First-principles data

* MgHfAs2 in C2/m: MS-B86bl theoretical bandgap energy 0.00 eV
* Gd2(CN2)NBr in Cmmm: r2SCAN meta-GGA largest magnetic moment from the spin density integrated over an atomic sphere 6.85 μB
* ZnIn22SnO32 in P-42m, wavelength: 555, thickness: 200: r²SCAN+rVV10 smallest eigenvalue of the plasma frequency tensor 2.37 eV, middle principal plasma frequency normalised by the highest 0.98, reflectance at 555 nm 6 %, plasmonic figure of merit −ε′/ε″ at 555 nm 0.00, CIELAB L* 33, CIELAB a* 16
* Sc3Ga2Al2N7 in R3m, +1.2% [11-20] uniaxial strain: HSE06 hybrid DFT theoretical lowest direct bandgap 2.481 eV, hole effective mass (harmonic mean over directions) 0.573 m0, strain energy 1.703 meV atom⁻¹, longitudinal stress in uniaxial tension (+) or compression (−) 4.569 GPa